r²SCAN predicts that MgBaO2 (P3121) has a maximum longitudinal piezoelectric modulus e of 0.62 C/m2, a largest longitudinal piezoelectric charge coefficient of 8.0 pC/N, a maximum shear piezoelectric charge constant of 16.4 pC/N, an absolute value of the hydrostatic piezoelectric charge coefficient of 0.0 pC/N, a piezoelectric voltage constant g_33 maximized over crystal orientation of 69.3 mV m/N and a max. coupling kt² of 2.5 %.

LDA gives a sheet of NbWSnS6 (Cm) (2 layers) a density of electronic states g(E) within roughly 0.2 eV on either side of the Fermi level of 0.392 states/eV per atom.

r2SCAN+U predicts that MoGaSr4O8 (Cmmm) (remark: has imaginary modes) has a min. phonon freq. (imag. as negative) of -348 cm-1 and an ω_max of 833 cm-1.

r²SCAN predicts that VTa2C2 (C2/m) has an average volume per atom of 12 Å3/atom.

r²SCAN predicts that Zn2Ir2CoMnTa2 (P-4m2) has a Ta 5d partial density of states at the Fermi level per eV per Ta atom of 0.34, a Mn 3d partial density of states at the Fermi level per eV per Mn atom of 0.70, a Co 3d partial density of states at the Fermi level per eV per Co atom of 0.14, an Ir 5d partial density of states at the Fermi level per eV per Ir atom of 0.20 and a Zn 3d partial density of states at the Fermi level per eV per Zn atom of 0.008.

HSE06 gives BaTa2Si4O14 (Cmm2) a calculated band gap of 5.7 eV.

r2SCAN+rVV10 predicts that C7H10O4S2 (Cc) has a hole effective mass at 2° from the normal to the ab plane of 13 m₀ and an effective hole mass parallel to b of 14 m₀.

r²SCAN predicts that NaGeBO4 (I-4) has a magnetization M of 0.0 μ_B/atom.

r2SCAN+SOC gives electrons as charge carriers in Tl4O3 (P21/m) (remark: The undoped crystal's own electrons and holes change the coefficient by 10 μV/K or more up to 10¹⁸ per cm³ at 900 K, and the second set's often at heavier doping and lower temperature too. Those values hang on the gap, and on giving electrons and holes the same relaxation time. r2SCAN usually makes a gap too narrow. HSE06 gives these bands a gap of 1.19 eV) a largest ratio of power factor to scattering time at 600 K with a thermopower of at least 100 μV/K in magnitude of 14 ×10¹⁰ W/(m K² s).

a calculation of effective masses (r2SCAN on HSE06's structure, without spin-orbit coupling) gives InLi2PO2N2 (Pmn21) an electron density-of-states effective mass of 0.43 m₀, a density of states effective mass of holes m_dh of 2.96 m₀, an average hole effective mass of 1.68 m₀, a minimum energy separation to the next conduction band for states near the CBM of 1.50 eV, a minimum directional electron effective mass of 0.26 m₀ and a m*_e along the heaviest axis of 0.63 m₀.

r2SCAN+D4 gives ZrAu2 (I4/mmm) a spin contribution to the Zr magnetic moment of 0.21 μB.

r²SCAN predicts that Ta2FeCoRh2Zn2 (P-4m2) has a magnitude of the Fe spin magnetic moment with spin-orbit coupling of 1.66 μB, a magnitude of the Co spin magnetic moment with spin-orbit coupling of 1.42 μB and a net spin moment with SOC of 0.22 μB per formula unit.

r²SCAN gives W50Nb12B38 glass (remark: a learned potential made the glass) a mass per unit volume of 14.1 g cm⁻³.

HSE06+SOC gives the interface of Hg0.6875Cd0.3125Te with Zn0.5Cd0.5Te, strained to CdTe (001) a conduction band discontinuity ΔE_c (positive if higher in Zn0.5Cd0.5Te) of 0.986 eV, a valence band discontinuity ΔE_v (positive if higher in Hg0.6875Cd0.3125Te) of 0.246 eV, a calculated band gap of Hg0.6875Cd0.3125Te of 0.105 eV and a calculated band gap of Zn0.5Cd0.5Te of 1.34 eV.

r2SCAN+rVV10 predicts that Al2KCsCl8 (R-3) has an enthalpy of formation of -2.1 eV per atom.

r²SCAN gives neutral H(i) in GaCuZrGe (P4/nmm) (32-atom cell, from the pure elements) an E_form of 0.2 eV.

r²SCAN predicts that Ag2Mg5 (C2/c) has a number of electrons in occupied 4d states per Ag atom of 9.9 and an Ag 4d-band center vs. E_F (occupied states) of -5.41 eV.

rev-vdW-DF2 predicts that Ta4Te3S5 (Pm) has an enthalpy of formation of -0.9 eV per atom.

r2SCAN+rVV10 gives amorphous 56.2Ta2O5·43.8ZrO2 (remark: a learned potential made the glass) a density (d) of 7.142 g cm⁻³, a modulus of elasticity of 100.046 GPa, an average cation coordination number of 5.831, a mean nearest-neighbour bond distance of 2.011 Å and an energy of formation of -3.182 eV per atom.

r2SCAN+D4 predicts that the (102) surface of SbTeI (Pnma) has an E_surf of 0.2 J m⁻².

HSE06 predicts that N substituting for B (next to 6 B) in B13C2 (R-3m) (1.92% N) (remark: doubtful: the cell isn't fully relaxed) has a density of electronic states g(E) within roughly 0.4 eV on either side of the Fermi level of 0.102 states/eV per atom.

r2SCAN with HSE06 band edges predicts that Va(N) in VZn2N3 (Cmc21) (site 8b at 0.15 0.18 0.39, in equilibrium with the phases into which the crystal would decompose) has a formation energy (charge +3, Fermi level at VBM) of -0.63 eV, a formation energy (charge +2, Fermi level at VBM) of -0.49 eV, a formation energy (charge +1, Fermi level at VBM) of 0.31 eV and a formation energy (charge 0, Fermi level at VBM) of 2.05 eV.

vdW-DF-cx gives B1 KH a calculated direct band gap of 3.53 eV.

PBEsol predicts that AlFe6Ge2 (P-62m) has a bulk elastic modulus of 171 GPa.